Simulation summary

Within LDA, Sc$_3$Pd$_2$Au (P4/mmm) is found to have a unit cell volume (6 atoms) of 104.5 Å³ and a volume per atom of 17.41 Å³.
Within rSCAN, SiGe (P6$_3$/mmc) is found to have a unit cell volume of 71.30 Å³ and a number of formula units Z of 2.
Within r2SCAN, half-Heusler LiAuSb is found to have a unit cell volume (12 atoms) of 253.9 Å³.
Within PBEsol, Zr$_3$NbSi$_2$C$_2$ (P3m1) is found to have a unit cell volume of 121.5 Å³ and a number of atoms in the cell of 8.
YCoO3 (R3c) was studied in PBE, where its unit cell volume (hexagonal axes, Z = 6) equals 313.3 Å³.
Within r2SCAN, CuRuO$_3$ (Pmmm) is found to have a unit cell volume (5 atoms) of 68.15 Å³.
Al$_2$GaAs$_3$ (Cmc2$_1$) was studied in LDA, where its unit cell volume (24 atoms) equals 536.5 Å³ and its volume per atom equals 22.36 Å³.
cubic BaPbO$_3$ (Pm$\bar{3}$m) was studied in r2SCAN, where its unit cell volume (5 atoms) equals 79.08 Å³.
Within HSE06, Ag$_3$CrH$_6$ (C2/m) is found to have a unit cell volume (Z = 2) of 200.9 Å³.
K$_2$In$_2$Si$_3$GeO$_{12}$ (P1) was studied in r2SCAN, where its unit cell volume (20 atoms) equals 251.7 Å³ and its volume per atom equals 12.59 Å³.
Within r²SCAN+rVV10, Ag2HgO2 (P21/c) is found to have a unit cell volume (Z = 2) of 165.2 Å³.
Within r2SCAN, Na$_3$AgAu$_2$C$_6$ (C2/m) is found to have a unit cell volume of 435.2 Å³ and a number of atoms in the cell of 24.